{"formula": "KGdPdO3", "sg": "C2/m, monoclinic", "xc": "r²SCAN", "vibrational entropy (50 K) [J/(mol K)]": 13.2, "vibrational entropy (100 K) [J/(mol K)]": 46.8, "vibrational entropy (200 K) [J/(mol K)]": 108.6, "vibrational entropy (298 K) [J/(mol K)]": 156.0, "vibrational entropy (600 K) [J/(mol K)]": 250.8, "vibrational entropy (1000 K) [J/(mol K)]": 325.2}
{"formula": "RuPt3", "sg": "P4/nmm, tetragonal", "xc": "r²SCAN", "energy above hull [meV/atom]": 2, "cohesive energy [eV/atom]": 5.85, "states at Fermi level [per eV per atom]": 1.33, "unenhanced Sommerfeld coefficient [mJ/(mol K²)]": 12.56, "density [g/cm³]": 19.2, "formation energy with spin-orbit coupling [eV/atom]": -0.013}
{"formula": "ordered MgSe0.5S0.5", "sg": "P-4m2, tetragonal", "xc": "r2SCAN, harmonic, at constant volume", "harmonic heat capacity at 298 K by r2SCAN [J/(mol K)]": 44.8}
{"formula": "CaCrF4", "sg": "I4/mcm, tetragonal", "xc": "r2SCAN+U", "isochoric heat capacity (50 K) [J/(mol K)]": 20.4, "isochoric heat capacity (100 K) [J/(mol K)]": 61.8, "isochoric heat capacity (200 K) [J/(mol K)]": 109.8, "isochoric heat capacity (298 K) [J/(mol K)]": 128.4, "isochoric heat capacity (600 K) [J/(mol K)]": 143.4, "isochoric heat capacity (1000 K) [J/(mol K)]": 147.6}
{"formula": "SiGe", "sg": "P-3m1", "xc": "GGA-PBEsol", "entropy at 298.15 K [J/(mol K)]": 51.92}
{"formula": "Hf2VS2Se3Te", "sg": "Cm, monoclinic", "xc": "PBEsol+DMFT", "electronic heat capacity coefficient γ [mJ/(mol K²)]": 30.069}
{"formula": "ReBe22", "sg": "Fd-3m, cubic", "xc": "r²SCAN", "isochoric heat capacity (50 K) [J/(mol K)]": 9, "isochoric heat capacity (100 K) [J/(mol K)]": 64, "isochoric heat capacity (200 K) [J/(mol K)]": 239, "isochoric heat capacity (298 K) [J/(mol K)]": 363, "isochoric heat capacity (600 K) [J/(mol K)]": 506, "isochoric heat capacity (1000 K) [J/(mol K)]": 547}
{"formula": "Li4Hg3Bi", "sg": "I4/mmm", "xc": "r²SCAN", "energy above hull [meV/atom]": 25, "cohesive energy [eV/atom]": 1.64, "states at Fermi level [per eV per atom]": 0.28, "unenhanced Sommerfeld coefficient [mJ/(mol K²)]": 5.36, "density [g/cm³]": 8.80, "formation energy with spin-orbit coupling [eV/atom]": -0.416}